First-principles data

Q: What does r2SCAN+rVV10 give for La3AgSnSe7 (space group P63)?
A: The distance to the convex hull is 0.0 meV per atom, the cohesion energy is 4.83 eV per atom, the volumetric mass density is 6.24 g/cc and the formation energy per atom including spin-orbit coupling is -1.640 eV per atom.
When La3AgSnSe7 (P63) is measured, the density is 6.29 g/cm³ (hexagonal, single crystal, X-ray density).

Q: What does r²SCAN give for Cs2Al2ZrMo6O24 (space group P-1)?
A: The distance to the convex hull is 0.0 meV per atom, the cohesion energy is 5.80 eV per atom and the volumetric mass density is 3.90 g/cc.

Q: What does r2SCAN+U+rVV10 give for cesium vanadium trichloride (space group P63/mmc)?
A: The distance to the convex hull is 0.0 meV per atom and the volumetric mass density is 3.59 g/cc.

Task: estimate the r2SCAN+rVV10 result for NaRaPS4 (space group P21/m).
Answer: distance to the convex hull 45 meV per atom, cohesion energy 3.94 eV per atom, volumetric mass density 3.49 g/cc and formation energy per atom including spin-orbit coupling -1.274 eV per atom

Q: What does r2SCAN+rVV10 give for C16H10Br2F4N6O2 (space group P-1)?
A: The distance to the convex hull is 302 meV per atom, the cohesion energy is 4.98 eV per atom and the volumetric mass density is 2.10 g/cc.

Task: estimate the r²SCAN result for Rb3YTa2O8 (space group P-3m1).
Answer: distance to the convex hull 19 meV per atom, cohesion energy 6.11 eV per atom, volumetric mass density 5.28 g/cc and formation energy per atom including spin-orbit coupling -2.898 eV per atom

Task: estimate the r2SCAN+U result for Ba2Nd2Fe4O11 (space group Cmmm) (remark: 4f levels left out).
Answer: distance to the convex hull 2 meV per atom, volumetric mass density 6.57 g/cc and total magnetic moment without the 4f contribution 0.00 μB per formula unit

Task: estimate the r²SCAN result for CaPd2F8 (space group C2/m).
Answer: distance to the convex hull 69 meV per atom, cohesion energy 3.74 eV per atom and volumetric mass density 4.29 g/cc